| crystal | space group | functional | result |
|---|---|---|---|
| trigonal Cs2PdNiH6 | P-3m1 | OFR2 | cell volume (10 atoms) 161.3 Å³; volume per atom 16.13 Å³ |
| wittichenite BiCu3S3 | - | r2SCAN+rVV10 | cell volume 520.5 Å³; number of atoms in the cell 28 |
| trigonal HfSnSe4 | P-3m1 | LDA | cell volume 144.1 Å³; number of atoms in the cell 6; volume per atom 24.01 Å³ |
| Pd7Al | Fm-3m | r²SCAN | cell volume 470.1 Å³; number of atoms in the cell 32 |